Computed values

ScCu5Sb (space group P4/mmm) by PBEsol → cell volume (7 atoms) 107.8 Å³, volume per atom 15.40 Å³
In₂Se (space group C2/m, no. 12) by PBEsol → cell volume (Z = 4) 314.5 Å³, volume per atom 26.21 Å³
Co₅Pt₂ (space group C2/m, no. 12) by PBEsol → cell volume 166.7 Å³, number of atoms in the cell 14, volume per atom 11.91 Å³
ZnMn₃O₄ (space group Pmm2, no. 25) by r2SCAN+U → cell volume 103.0 Å³, number of formula units Z 1
Ti₅WAu₂ (space group P-4m2, no. 115) by LDA → cell volume 123.9 Å³, number of atoms in the cell 8
Ca₂Rh₃PdSn₄ (space group P-4m2, no. 115) by r²SCAN → cell volume 216.0 Å³, number of atoms in the cell 10
Be₃Hg₃S₄Se₂ (space group P3m1, no. 156) by vdW-DF3-opt2 → cell volume 245.0 Å³, number of formula units Z 1, volume per atom 20.42 Å³
Cu₂GaFeO₄ (space group P-6m2, no. 187) by r²SCAN → cell volume 177.6 Å³, number of formula units Z 2
WGeO₄ (space group I4₁md, no. 109) by PET-OMAD-S (machine-learned potential) → cell volume 257.0 Å³, number of formula units Z 4
PbHgS₂ (space group P-6m2, no. 187) by r2SCAN+rVV10 → cell volume (8 atoms) 257.2 Å³
Sr₃Ir₂Ge₂ (space group Pbcm, no. 57) by r²SCAN → cell volume 676.5 Å³, number of formula units Z 4, volume per atom 24.16 Å³
CuFeO(AsO4) (space group C2/c) by HSE06 → cell volume 380.2 Å³, number of formula units Z 4, volume per atom 11.88 Å³
GaAlNSb (space group Pmc2₁, no. 26) by HSE06 → cell volume (8 atoms) 146.0 Å³
MgNb₂O₄ (space group Pm, no. 6) by r²SCAN → cell volume 78.26 Å³, number of atoms in the cell 7
In₃AlAs₂Sb₂ (space group Pmm2, no. 25) by LDA → cell volume 235.6 Å³, number of formula units Z 1, volume per atom 29.45 Å³
Li₂NaAuO (space group P4/mmm, no. 123) by LDA → cell volume 68.50 Å³, number of formula units Z 1, volume per atom 13.70 Å³
Ca₂MgCo₂ (space group Immm, no. 71) by HSE06 (remark: doubtful) → cell volume (Z = 2) 242.3 Å³
Y₂WMoO₆ (space group P2₁/c, no. 14) by r2SCAN+U → cell volume (20 atoms) 247.6 Å³
CaV₂O₆ (space group C2/m, no. 12) by r2SCAN0 → cell volume (Z = 2) 252.7 Å³
CuInI₄ (space group P2/m, no. 10) by PET-OMAD-S+D3(BJ) (machine-learned potential) → cell volume (Z = 1) 176.3 Å³, volume per atom 29.39 Å³
Hf₂ZrTiO₈ (space group Pm, no. 6) by PET-MAD-S 1.6 (machine-learned potential) → cell volume 135.2 Å³, number of formula units Z 1
YPd₇ (space group Fm-3m, no. 225) by SevenNet-l3i5 (machine-learned potential) → cell volume (32 atoms) 531.0 Å³
LaAlN₂ (space group P4/nmm, no. 129) by r²SCAN → cell volume (8 atoms) 105.7 Å³
Hf₂Ni₃Au (space group P4mm, no. 99) by r²SCAN → cell volume 90.18 Å³, number of atoms in the cell 6